AgZr6N4 [#63] was studied in DFT (r2SCAN), where its reflectivity (450 nm) equals 48 %, its reflectivity (550 nm) equals 54 %, its reflectivity (633 nm) equals 58 % and its reflectivity (650 nm) equals 58 %.
ZrSc7Pt4Zn2 [R-3m] (far pair) was studied in DFT (PBEsol), where its D(E) averaged from about 0.4 eV below to about 0.4 eV above EF equals 0.786 states/eV per atom and its pair binding energy (negative = bound) equals 0.004 eV.
Within r2SCAN+rVV10, Pnma Sr3GeO(100) on top of F-43m ZnTe(110) is found to have a work of separation W_sep of 1.21 J/m^2, a minimum interfacial distance of 2.26 angstrom and an interfacial dipole energy of -2.04 eV.
Within r2SCAN+U, LiCoPO4 [C2/c] is found to have a ΔHf of -2.28 eV atom⁻¹.
P-6m2 WN(0001) on top of Cmcm ZrSi2(021) was studied in r2SCAN+rVV10, where its work of separation W_sep equals 4.74 J/m^2, its minimum interfacial distance equals 2.38 angstrom and its contact potential difference Φ(film) − Φ(substrate) equals 0.476 eV.
Within r2SCAN+rVV10, KHPo [#6] is found to have a principal component of the electric field gradient at the polonium site of 173 ×10²¹ V/m² and an electric field gradient asymmetry η at the polonium nucleus of 0.07.
TiCuB [#63] (-0.75% biaxial strain in the (001) plane) was studied in DFT (PBEsol), where its D(E) averaged from about 0.2 eV below to about 0.2 eV above EF equals 0.346 states/eV per atom, its E_strained − E_unstrained equals 1.498 meV/atom and its mean in-plane normal stress in the tension-positive convention equals -2.995 GPa.
Within r2SCAN with HSE06 band edges, Mg on In's site in In3GaO6 [Ia-3] (in the growth that favours it most) (remark: further charges may be stable) is found to have a formation energy at the VBM for charge state +1 of 1.02 eV and a formation energy at the VBM for charge state -1 of 3.02 eV.
Within DFT (r2SCAN), Sc4AuIn3 [P4/mmm] is found to have a 3d-projected electron count per Sc site in the occupied bands of 1.9, a centroid of the occupied Sc 3d PDOS (EF = 0) of -1.73 eV, a 5d-projected electron count per Au site in the occupied bands of 9.6, a centroid of the occupied Au 5d PDOS (EF = 0) of -5.27 eV, a 5s-projected electron count per In site in the occupied bands of 1.2 and a centroid of the occupied In 5s PDOS (EF = 0) of -5.95 eV.
Mn2FeCo [Amm2] (-1% biaxial strain in the (001) plane) was studied in DFT (r2SCAN), where its mean atomic volume equals 10.1 A^3/atom.
A random alloy of LaY0.125In0.875O3 [Pnma] was studied in DFT (r2SCAN), where its mean atomic volume equals 14.2 A^3/atom.
VW4Si10 [I4/mmm] was studied in DFT (r2SCAN) (remark: metallic, and in good metals electrons carry most of the heat), where its Wiedemann–Franz electronic thermal conductivity at 300 K equals 34 W/(m K), its Pugh's ductility index (B/G) equals 1.15, its P-wave velocity VP equals 7.37 km s⁻¹, its transverse sound velocity equals 4.67 km s⁻¹, its Debye sound velocity vD equals 5.14 km s⁻¹, its Debye temperature (ΘD) equals 647 K and its κL,min equals 1.7 W/(m K).
Within r2SCAN+rVV10, Se [C2221] is found to have a closest Se–Se contact distance of 2.27 angstrom.
quaternary Heusler MnCoNiSn [#216] (+0.5% biaxial strain in the (001) plane) was studied in DFT (PBEsol), where its D(E) averaged from about 0.2 eV below to about 0.2 eV above EF equals 0.869 states/eV per atom, its Fermi velocity averaged over the Fermi surface equals 3.226 10⁵ m/s, its near-EF spin polarization equals -45.03 %, its largest local magnetic moment (spin contribution) equals 3.383 Bohr magnetons, its E_strained − E_unstrained equals -0.156 meV/atom and its mean in-plane normal stress in the tension-positive convention equals -0.143 GPa.
Ir3Cu2Ga7 [#160] (no spin) was studied in DFT (r2SCAN), where its density equals 10.83 g cm⁻³, its cohesion energy equals 4.43 eV atom⁻¹ and its electronic DOS g(EF) equals 0.228 per eV per atom.
SrCuMn2O5 [#19] was studied in r2SCAN+U, where its density equals 5.42 g cm⁻³ and its energy relative to competing phases equals 88 meV/atom.
ordered AgGa0.5Al0.5O2 [#164] was studied in DFT (r2SCAN), where its principal component of the electric field gradient at the aluminum site equals 1.31 ×10²¹ V/m², its electric field gradient asymmetry η at the aluminum nucleus equals 0.00, its size of the Al NMR quadrupolar coupling CQ equals 4.64 MHz and its highest NQR transition frequency for Al equals 1.39 MHz.
CaPtGe [Pnma] was studied in the Boltzmann equation for a metal (r2SCAN, scaled by Ziman's formula, with PBEsol's spin-orbit correction), where its phonon-limited resistivity at 77 K from the Ziman formula (r2SCAN, including any spin-orbit correction) equals 6.46 μΩ-cm.
Pd7Sb3 [#12] was studied in DFT (r2SCAN), where its L* value equals 78, its CIELAB a* equals 1, its color parameter b* equals 6 and its chroma C* equals 6.
Within DFT (r2SCAN), Cd6S3SeTe2 [Cm] (remark: doubtful: it includes the strain energy of another functional's geometry) is found to have a ΔHf of -0.67 eV atom⁻¹.
In2AlAsSe3 [#8] was studied in r2SCAN+rVV10 and r2SCAN, where its stiffness matrix element C44 equals 28.6 GPa, its stiffness matrix element C55 equals 16.3 GPa, its stiffness matrix element C66 equals 12.0 GPa, its stiffness matrix element C15 equals -2.8 GPa, its stiffness matrix element C25 equals 3.8 GPa and its stiffness matrix element C35 equals -9.2 GPa.
A (310)-oriented surface of Y2O2(SO4) [#15] was studied in r2SCAN+rVV10, where its surface ionization potential (IP) equals 6.95 eV.
Fm-3m ScAs(100) on F-43m TmNiSb(100) was studied in r2SCAN+rVV10, where its minimum interfacial distance equals 2.44 angstrom and its interfacial dipole energy equals 0.54 eV.
Sc4FeCo3 [#123] was studied in DFT (LDA) (remark: doubtful), where its D(E) averaged from about 0.2 eV below to about 0.2 eV above EF equals 0.673 states/eV per atom.
Within hybrid DFT (HSE06), Ho at the Zr position (Ho(Zr)) in CdI2-type ZrSe2 (remark: 4f levels left out) is found to have an acceptor ionization energy (0/-) of 0.00 eV and a (0/-) acceptor level below the conduction band of 0.96 eV.
Within DFT (r2SCAN), Sc3OsC3 [#63] is found to have a computed energy band gap of 0.00 eV.
Sc3B [#187] was studied in DFT (r2SCAN), where its mean atomic volume equals 19.0 A^3/atom.
Within r2SCAN+rVV10, CsCoAmSe3 [Cmcm] is found to have an average Bader volume of Cs of 37.6 Å³, an average Bader volume of Co of 14.2 Å³, an average Bader volume of Am of 20.3 Å³ and an average Bader volume of Se of 35.6 Å³.
Within r2SCAN+rVV10, Ta3V2Ni [Cmmm] is found to have a D(E) averaged from about 0.4 eV below to about 0.4 eV above EF of 1.105 states/eV per atom.
Within r2SCAN+rVV10, RbCuTeSe3 [#11] is found to have a DOS(EF) of 0.14 per eV per atom.
Within DFT (r2SCAN), MgGaF5 [#20] is found to have a size of the Ga NMR quadrupolar coupling CQ of 24.6 MHz and a highest NQR transition frequency for Ga of 12.4 MHz.
Sr2Ir4ZnSb3 [P-4m2] was studied in DFT (r2SCAN), where its average Bader volume of Sr equals 17.8 Å³, its average Bader volume of Ir equals 24.6 Å³, its average Bader volume of Zn equals 13.9 Å³ and its average Bader volume of Sb equals 21.0 Å³.